Within r²SCAN+rVV10, R3c BiFeO3(11-20) on P-4m2 AlInP2(112) [zincblende (110)] is found to have an ideal work of separation of 1.77 J/m², a shortest distance across the interface of 1.76 Å and an interface dipole (ID) of -0.03 eV.